Computed values

PBEsol run on matlockite-type BaFI finished: unit cell volume = 168.4 Å³, number of atoms in the cell = 6
PET-OMAD-S (machine-learned potential) run on MgSeO₄ (space group Pmn2₁) finished: unit cell volume (Z = 2) = 142.2 Å³, volume per atom = 11.85 Å³
PBEsol run on AgCuSc₂O₄ (space group C2/m) finished: volume of the unit cell = 418.4 Å³, number of atoms in the cell = 32, volume per atom = 13.07 Å³
rVV10 run on CdPbBr₂I₂ (space group C2/m) finished: unit-cell volume = 433.7 Å³, number of formula units Z = 2
PET-MAD-S 1.6 (machine-learned potential) run on TiPbS₃ (space group Pm3̄m) finished: unit cell volume = 107.8 Å³, number of atoms in the cell = 5, volume per atom = 21.56 Å³
rVV10 run on HfSnSe2Te2 (space group P2/m) finished: cell volume = 183.7 Å³, number of formula units Z = 1
HSE06 run on HgLi₂SiS₂Se₂ (space group Ama2) finished: cell volume V = 726.4 Å³, number of atoms in the cell = 32, volume per atom = 22.70 Å³
r²SCAN+U+rVV10 run on Tc₂NiO₈ (space group C2/m) finished: volume of the unit cell = 324.9 Å³, number of atoms in the cell = 22
PET-OMat-S (machine-learned potential) run on AlInYN₃ (space group Amm2) finished: cell volume V (Z = 4) = 304.4 Å³
PBE run on B2 OsZr finished: unit-cell volume = 35.46 Å³, number of atoms in the cell = 2
r²SCAN+U run on NiMgO₃ (space group R3̄) finished: cell volume V (hexagonal axes, Z = 6) = 278.7 Å³, volume per atom = 9.290 Å³
r²SCAN run on Fe₅B₆ (space group Cmmm) finished: unit cell volume (22 atoms) = 172.7 Å³
PBE run on Pb₃Ca (space group Pm3̄m) finished: volume of the conventional unit cell = 122.2 Å³, number of formula units Z = 1
PBEsol run on GaIn₃As₃Sb (space group Pmm2) finished: unit cell volume = 225.5 Å³, number of formula units Z = 1
PBE run on Al₅CuCo₂ (space group Pm) finished: conventional cell volume = 106.6 Å³, number of formula units Z = 1
PBEsol run on IrSrGe₃ (space group Fmm2) finished: unit cell volume = 397.7 Å³, number of formula units Z = 4
MACE-MPA-0 (machine-learned potential) run on Ta3SnS6 (space group P63/mcm) finished: unit cell volume = 432.8 Å³, number of formula units Z = 2
r²SCAN run on FeCu₆O₈ (space group Fm3̄m) finished: volume of the conventional unit cell (Z = 4) = 736.2 Å³, volume per atom = 12.27 Å³
r²SCAN run on KReF6 (space group Fm-3m) finished: unit cell volume = 737.7 Å³, number of atoms in the cell = 32
r²SCAN run on W2HfSi2C5 (space group P3m1) finished: volume of the conventional unit cell (Z = 1) = 124.5 Å³
r²SCAN+rVV10 run on InAuTe₂ (space group I4̄2d) finished: unit cell volume = 524.3 Å³, number of atoms in the cell = 16, volume per atom = 32.77 Å³
PBEsol run on NbNi4 (space group I4/m) finished: unit cell volume (10 atoms) = 116.2 Å³
PBEsol run on Ge₂SeTe (space group R3̄m) finished: volume of the conventional unit cell (hexagonal axes) = 281.3 Å³, number of formula units Z = 3
r²SCAN run on Ru₂TaHfO₈ (space group C2/m) finished: unit cell volume (Z = 2) = 274.2 Å³, volume per atom = 11.43 Å³